Calculated properties

1. SrCoNiGe2 (I-4m2): DFT (r2SCAN) elastic constant (C11) 172 GPa, elastic constant (C12) 22.2 GPa, elastic constant (C13) 47.0 GPa, elastic constant (C33) 83.5 GPa, elastic constant (C44) 59.4 GPa, elastic constant (C66) 44.1 GPa
2. GdZrSb (gadolinium zirconium antimonide) (I4/mmm), gadolinium-155 Mössbauer spectra: r2SCAN+rVV10 isomer shift against a source in SmPd3 (Gd) 0.53 mm/s, quadrupole coupling (Gd) -3.24 mm/s, field gradient Vzz (Gd) -7.35 ×10²¹ V/m², field gradient's asymmetry (Gd) 0.00
3. C20H28N4NiO14 (P-1): hybrid DFT (HSE06) calculated least direct gap 4.25 eV
4. δ-alumina trihydrate: DFT (r2SCAN) shear modulus 93.6 GPa, Young's modulus 214 GPa, Poisson ratio 0.14, density 2.77 g/cm³, hydrostatic bulk modulus 99.4 GPa, universal anisotropy index 0.15 [experimental value: Al(OH)3 (phase not stated): density 2420 kg/m³, or 2.42 g/cm³ (298 K), bulk modulus 49 GPa]